Computed values

* GeScInTe4 (Cmme): PET-MAD-S 1.6 (machine-learned potential) unit cell volume 849.1 Å³, number of atoms in the cell 28
* trigonal CrLiAsBr (P3m1): revPBE unit cell volume (Z = 1) 81.99 Å³, volume per atom 20.50 Å³
* CaAgIn (I4/mmm): PET-OMat-S (machine-learned potential) unit cell volume 323.2 Å³, number of formula units Z 4, volume per atom 26.94 Å³
* hexagonal Au5Rb (P6/mmm): DFT-PBE unit cell volume (Z = 1) 136.1 Å³, volume per atom 22.69 Å³
* orthorhombic AlBN2 (Pmn21): SCAN+rVV10 unit cell volume (8 atoms) 63.70 Å³, volume per atom 7.963 Å³
* SbSeBr (P3m1): DFT (LDA) unit cell volume 83.28 Å³, number of formula units Z 1
* cubic HfZrBa2O6 (Fm-3m): MACE-MPA-0 (machine-learned potential) unit cell volume (40 atoms) 605.7 Å³
* orthorhombic InMgNiRh (Pmmm): DFT-PBEsol unit cell volume (4 atoms) 59.37 Å³